Ta3Si (P42/n, #86) | DFT-r2SCAN | C11 325 GPa | C12 194 GPa | C13 152 GPa | C33 343 GPa | C44 103 GPa | C66 117 GPa
SrMg3(P2O7)2 (P21/c) | DFT-r2SCAN | C44 60.9 GPa | C55 60.7 GPa | C66 61.3 GPa | C15 -2.4 GPa | C25 6.7 GPa | C35 7.3 GPa
Nb3IrN (Cmcm) | DFT-r2SCAN (remark: elastically unstable) | C44 -7.2 GPa | C55 86.1 GPa | C66 122 GPa
DyOsB4 (Pbam) | DFT-r2SCAN | C44 175 GPa | C55 188 GPa | C66 231 GPa
Sr2GeSe4 (Ama2) | r²SCAN+rVV10 and r²SCAN | C44 18.9 GPa | C55 16.6 GPa | C66 17.5 GPa
ZnBeTe2 (Pmn21, #31) | r²SCAN+rVV10 | C11 100 GPa | C12 38.5 GPa | C13 24.3 GPa | C22 105 GPa | C23 26.4 GPa | C33 119 GPa
orthorhombic Gd2TiO5 | DFT-r2SCAN | C44 92.3 GPa | C55 56.8 GPa | C66 70.6 GPa
GeN4H10F6 (P21/c, #14) | r²SCAN+rVV10 | C44 20.7 GPa | C55 24.7 GPa | C66 17.6 GPa | C15 -10.0 GPa | C25 -0.9 GPa | C35 -2.7 GPa
Ba2CaAl2P4 (C2/m, #12) | r²SCAN+rVV10 | C44 23.2 GPa | C55 29.9 GPa | C66 36.7 GPa | C15 1.3 GPa | C25 0.0 GPa | C35 8.5 GPa
Sr4Ag2Mn3O8Se2 (I4/mmm) | DFT-r2SCAN | C11 176 GPa | C12 99.8 GPa | C13 70.7 GPa | C33 129 GPa | C44 55.3 GPa | C66 91.7 GPa
K3NaFeCl6 (C2/c, #15) | r²SCAN+U+rVV10 (remark: elastically unstable) | C46 -2.1 GPa
ordered Ba0.75Sr0.25Te (Cmmm, #65) | r²SCAN+rVV10 | C11 58.1 GPa | C12 9.4 GPa | C13 32.7 GPa | C22 81.4 GPa | C23 9.4 GPa | C33 57.8 GPa
Nb4Ni (Fmmm, #69) | DFT-r2SCAN | C44 58.1 GPa | C55 57.7 GPa | C66 41.7 GPa
Ca2Rh2Zn3Ga (Cm) | DFT-r2SCAN | C11 84.2 GPa | C12 51.4 GPa | C13 46.2 GPa | C22 118 GPa | C23 61.3 GPa | C33 88.8 GPa
Ba3Si6O9N4 (P3, #143) | DFT-r2SCAN | C11 209 GPa | C12 61.7 GPa | C13 50.8 GPa | C33 124 GPa | C44 51.5 GPa | C14 8.3 GPa
BaGeTe3 (C2/m, #12) | r²SCAN+rVV10 | C11 26.9 GPa | C12 15.8 GPa | C13 24.1 GPa | C22 53.3 GPa | C23 22.3 GPa | C33 33.5 GPa
SmHP4O12 (P-1, #2) | DFT-r2SCAN | C45 -7.8 GPa | C46 -0.1 GPa | C56 -6.9 GPa
TlV5S8 (Cm, #8) | r²SCAN and HSE06 | C11 115 GPa | C12 34.8 GPa | C13 39.5 GPa | C22 145 GPa | C23 40.9 GPa | C33 115 GPa
CH8BeF4LiNO (P21/c) | r²SCAN+rVV10 | C44 15.4 GPa | C55 9.8 GPa | C66 7.4 GPa | C15 5.5 GPa | C25 1.1 GPa | C35 3.4 GPa
YCoAl4 (Pmma, #51) | DFT-r2SCAN | C11 172 GPa | C12 72.4 GPa | C13 52.6 GPa | C22 206 GPa | C23 56.2 GPa | C33 199 GPa
Y3MgAlS7 (P63, #173) | DFT-r2SCAN | C11 111 GPa | C12 30.9 GPa | C13 40.1 GPa | C33 109 GPa | C44 43.0 GPa
K6Na3AlSb4 (P63/mmc) | r²SCAN+rVV10 | C11 38.1 GPa | C12 11.9 GPa | C13 10.4 GPa | C33 38.5 GPa | C44 10.6 GPa
CuPO3F (P-1, #2) | DFT-r2SCAN | C11 189 GPa | C12 27.8 GPa | C13 23.5 GPa | C22 54.3 GPa | C23 16.3 GPa | C33 32.2 GPa
AgZn2Te3 (Cc) | r²SCAN+rVV10 | C46 -3.2 GPa
Y8PtIn2 (C2/m, #12) | DFT-r2SCAN | C44 42.3 GPa | C55 13.0 GPa | C66 35.8 GPa | C15 1.1 GPa | C25 4.6 GPa | C35 -11.9 GPa
C10H8N6O4Tl2 (P21/c) | r²SCAN+rVV10 | C46 -4.0 GPa
Sc2ON (C2/c) | DFT-r2SCAN | C44 140 GPa | C55 139 GPa | C66 161 GPa | C15 -2.8 GPa | C25 0.4 GPa | C35 -3.1 GPa
Zn2Ta2VO8 (C2/c, #15) | r²SCAN+U | C46 3.1 GPa
Pd6PtIn (C2/m, #12) | DFT-r2SCAN | C46 3.8 GPa
Ag2(NH3)(N5)2 (P21/c, #14) | DFT-r2SCAN | C44 6.9 GPa | C55 6.6 GPa | C66 17.1 GPa | C15 2.0 GPa | C25 2.0 GPa | C35 -1.2 GPa
Y3IrGa3 (C2/m, #12) | DFT-r2SCAN | C44 65.1 GPa | C55 50.3 GPa | C66 49.1 GPa | C15 -4.2 GPa | C25 6.5 GPa | C35 -1.8 GPa
ordered Hg0.2Cd0.8O (C2/m, #12) | DFT-r2SCAN | C46 7.2 GPa